DFT results

compound  space group  theory  result
K2B4O5(OH)4·H2O  P-1  r2SCAN  stiffness matrix element C24 2.2 GPa; stiffness matrix element C25 -2.3 GPa; stiffness matrix element C26 3.3 GPa; stiffness matrix element C34 0.5 GPa; stiffness matrix element C35 -1.0 GPa; stiffness matrix element C36 -0.9 GPa
ZrTi₂Al₃ intermetallic  Cmmm, No. 65  r2SCAN  stiffness matrix element C44 113 GPa; stiffness matrix element C55 112 GPa; stiffness matrix element C66 62.8 GPa
Zr₂Fe₂Zn intermetallic  Immm, No. 71  r2SCAN  stiffness matrix element C44 27.7 GPa; stiffness matrix element C55 65.8 GPa; stiffness matrix element C66 71.7 GPa
cobalt manganese oxide CoMn₂O₆  C2/m, No. 12  r2SCAN+U+rVV10  stiffness matrix element C44 98.3 GPa; stiffness matrix element C55 66.7 GPa; stiffness matrix element C66 44.0 GPa; stiffness matrix element C15 26.5 GPa; stiffness matrix element C25 28.2 GPa; stiffness matrix element C35 104 GPa